First-principles data

[DFT-r2SCAN] Ca2SnRuO6 [#14]: bulk modulus = 174 GPa
[SevenNet-l3i5 (machine-learned potential)] copper selenophosphate [#215]: bulk modulus = 65 GPa
[DFT-r2SCAN] Li2PdSn [#216]: bulk modulus = 72 GPa
[r²SCAN+rVV10] C9H11AlO2Se [#2]: bulk modulus = 10 GPa
[DFT-r2SCAN] BaAg2AuZn [#44]: bulk modulus = 56 GPa
[r²SCAN+U] CuCo11O16 [#10]: bulk modulus = 216 GPa
[DFT-r2SCAN] AgScSe2 [#19]: bulk modulus = 64 GPa
[DFT-r2SCAN] LaZrNbO6 [#163], fixed LaTiNbO6 cell: bulk modulus = 184 GPa
[DFT-r2SCAN] Nb3AsTe3 [#176]: bulk modulus = 72 GPa
[DFT-r2SCAN] Ba8SrGa2 [#12]: bulk modulus = 11 GPa
[r²SCAN+rVV10] BaCdBi2 [I4/mmm]: bulk modulus = 36 GPa
[DFT-PBEsol] Eu2CuH6 [#164]: bulk modulus = 73 GPa